First-principles data

| formula | space group | system | theory | remark | result |
|---|---|---|---|---|---|
| BiTi2V | P4/mmm | - | PBEsol | - | DOS within ~0.4 eV of E_F 0.934 states/eV per atom |
| orthorhombic BaO3Si | - | - | r2SCAN | - | % change in a per 1% change in cell volume 0.24; percent change in lattice parameter b per 1% change in volume 0.26; percentage lattice strain Δc/c at 1% volume dilatation 0.51 |
| EuPSe3 | P2_1/c | - | r²SCAN+rVV10 | - | m*_DOS (electrons) 0.94 m_0; electron effective density of states (Nc) at 300 K 2.3e+19 per cm³; spacing of the two lowest conduction bands in the spin channel of the CBM 0.14 eV; E_CBM(opposite spin) − E_CBM 0.05 eV; valence band DOS mass 36 m_0; 300 K effective density of valence-band states N_V 5.5e+21 per cm³ |
| AlLiMo2O8 | P-1 | - | r2SCAN | - | Pugh's ductility index (B/G) 1.81; P-wave velocity V_P 5.62 km/s; transverse elastic wave velocity v_t 3.17 km/s; average acoustic velocity 3.52 km/s; T_D 452 K; κ_ph,min 1.2 W/mK |
| Au on GaAs(001) | - | - | r2SCAN | - | specific interfacial energy 0.573 J m-2 |
| HSSeV | R3m | - | r²SCAN+rVV10 shifted to the HSE06 gap | - | static index of refraction (electronic only) 3.52; optical dielectric constant 12.4; optical constant n at 589 nm 4.18; static electronic birefringence 0.542; birefringence Δn at 589 nm 0.892; direct absorption edge (α = 1 μm⁻¹) 2.41 eV |
| Ag2Se3(151) surface | Fdd2 | - | r²SCAN+rVV10 | may be polar | surface energy σ 0.40 J m-2 |
| Br8K2PuSn | P2/m | - | r²SCAN+rVV10 | - | heat of formation -1.49 eV/atom |
| Mg2BeHgS4 | R3m | - | PET-OMat-S (machine-learned potential) | - | minimum optical phonon frequency ω_min at the Γ point (imaginary modes negative) 17.63 cm⁻¹ |
| Cl5Li2Y | Cmcm | - | r²SCAN+rVV10 | - | V_zz(Li) -0.019 ×10²¹ V/m²; Li quadrupolar asymmetry parameter η_Q 0.43; Li quadrupolar coupling constant C_Q (absolute value) 0.019 MHz; highest Li NQR frequency 0.010 MHz; V_zz(Y) -4.93 ×10²¹ V/m²; Y quadrupolar asymmetry parameter η_Q 0.80 |
| Ba3PtAl10O20 | C2/m | - | r2SCAN | - | B_0 132 GPa |
| rhombohedral BaCN2 | - | point defect V_Ba | r²SCAN with HSE06 band edges | further charges may be stable; By its imaginary polar vibration the perfect crystal would distort at 0 K, and these numbers are for the undistorted form | PL band width W(300 K) for electron capture by the -1 state 0.55 eV |